Q: What does r2SCAN give for Zn2Au2Mg2Sr (R-3m)?
A: The 450 nm reflectance is 53 %, the 550 nm reflectance is 68 %, the 633 nm reflectance is 75 % and the 650 nm reflectance is 75 %.